Simulation summary

Task: estimate the r²SCAN with HSE06 band edges result for S on F's site in La3Mo4O16F [P-1] (remark: further charges may be stable).
Answer: transition level above valence band (+3/+1) 2.63 eV, transition level below conduction band (+3/+1) 2.46 eV, transition level above valence band (+1/-1) 3.10 eV and transition level below conduction band (+1/-1) 1.99 eV

Q: What does r2SCAN give for tetragonal La2PtCuAs2O2 [#115]?
A: The states at the Fermi level is 0.33 per eV per atom.